Computed values

According to r2SCAN+rVV10, Zr2CCl in R-3m has a total magnetic moment of 0.00 μB per formula unit.
According to PBEsol, cubic TbS in Pm3̄m (remark: 4f moments left out) has a net magnetic moment of 0.00 μB per formula unit.
According to r2SCAN, monoclinic LiCaCuSiS₄ in P2₁/c has a magnetic moment of 0.00 μB/formula unit.
According to r2SCAN, Sr3ZrGe2O9 in P-3m1 has a net magnetic moment of 0.00 μB per formula unit.